Calculated properties

Calculations on LaPd5/diamond(110) with r²SCAN yield a γ_int of 4.27 J m-2.
With r²SCAN, we obtain for monoclinic C2 Hf2 Ti1 in C2/m a hafnium 5d occupation number per atom of 2.9, a titanium 3d occupation number per atom of 2.7, an occupied Ti 3d band center relative to the Fermi level of -2.03 eV, a carbon 2p occupation number per atom of 3.4 and an occupied C 2p band center relative to the Fermi level of -3.26 eV.
Calculations on orthorhombic Al1 Ga1 Nb1 Ti1 in Pmmm (-2% biaxial strain in the (100) plane) with PET-OMat-S (machine-learned potential) yield a frequency of the lowest Γ-point optical mode (negative values denote imaginary frequencies) of 151.2 cm-1.
Calculations on monoclinic B4 Hf3 Ta1 in Pm with r²SCAN yield a main component Vzz of the EFG tensor at Ta of 13.5 ×10²¹ V/m², a tantalum electric field gradient (EFG) asymmetry parameter of 0.27, a magnitude of the Ta quadrupole coupling constant of 1032 MHz and a highest-frequency Ta NQR line of 220 MHz.
Calculations on CB electrons in litharge (PbO) with r²SCAN + SOC yield a maximum PF/τ at 300 K of 4.8 ×10¹⁰ W/(m K² s), a maximum PF/τ at 600 K of 13 ×10¹⁰ W/(m K² s) and a maximum PF/τ at 900 K of 24 ×10¹⁰ W/(m K² s).
With r²SCAN, we obtain for trigonal Ge7 Ta10 in P-31m a stiffness matrix element C11 of 360 GPa, a stiffness matrix element C12 of 138 GPa, a stiffness matrix element C13 of 123 GPa, a stiffness matrix element C33 of 354 GPa, a stiffness matrix element C44 of 81.2 GPa and a stiffness matrix element C15 of 12.5 GPa.
Calculations on cubic Ag1 Pt1 Rh1 Sn1 in F-43m with r²SCAN yield an interband imaginary permittivity ε″ at 0.5 eV of 33, an interband imaginary permittivity ε″ at 0.75 eV of 23, an interband imaginary permittivity ε″ at 1 eV of 19, an interband imaginary permittivity ε″ at 1.25 eV of 16, an interband imaginary permittivity ε″ at 1.5 eV of 15 and an interband imaginary permittivity ε″ at 2 eV of 13.
Calculations on Cd3Te2Se in Cc with r²SCAN+rVV10 yield a distance to the convex hull of 7 meV per atom, a cohesive energy per atom of 2.53 eV per atom, a D_calc of 5.74 g/cm³ and a SOC-corrected formation energy of -0.574 eV per atom.
With HSE06, we obtain for orthorhombic Mg3 O8 V2 in Cmce (+3.6% uniaxial strain along [001]) a computed band gap Eg of 4.9 eV. Experimentally, unstrained Mg3 O8 V2 (Cmce) has an optical gap of 3.85 eV (fundamental absorption boundary, optical absorption).
With r²SCAN+U, we obtain for tetragonal Co1 Cr1 Mn1 O4 in P4122 a u_rms of O along c at 298 K of 0.069 angstrom and a square root of the mean-square displacement (MSD) of O along an axis normal to c at 298 K of 0.069 angstrom.
With r²SCAN+U shifted to the HSE06 gap, we obtain for monoclinic Ag1 Co1 O8 Se2 in C2/m a computed absorption onset energy minus bandgap of 0.22 eV, an E_onset (direct absorption, α = 10/μm) of 1.31 eV, an absorption coefficient at 589 nm from direct transitions of 14 per μm and a theoretical maximum power conversion efficiency of a 0.5 μm thick solar cell from direct absorption of 25.4 %.
With SCAN+rVV10, we obtain for NbSn2S2Se4 in P3m1 a volume of 24 Å³/atom.
Calculations on monoclinic K1 Mo1 Na1 O4 in P21/m with r²SCAN yield an electron effective mass of 5.50 m0.
Calculations on Sc4RhGa2Al in R-3m with r²SCAN yield a main component Vzz of the EFG tensor at Rh of 4.48 ×10²¹ V/m², a rhodium electric field gradient (EFG) asymmetry parameter of 0.00, a main component Vzz of the EFG tensor at Ga of 0.57 ×10²¹ V/m², a gallium electric field gradient (EFG) asymmetry parameter of 0.00, a magnitude of the Ga quadrupole coupling constant of 2.34 MHz and a highest-frequency Ga NQR line of 1.17 MHz.
Calculations on the (110) orthorhombic Ce1 Hf1 Ni2 surface in Amm2 (no spin) with r²SCAN yield a workfunction of 3.3 eV.
Calculations on monoclinic C3 Ge3 Mo4 V2 in C2/c with r²SCAN yield a ⟨q_Bader⟩(V) of 1.29 e, a ⟨q_Bader⟩(Mo) of 0.98 e, a ⟨q_Bader⟩(Ge) of -0.59 e and a ⟨q_Bader⟩(C) of -1.57 e.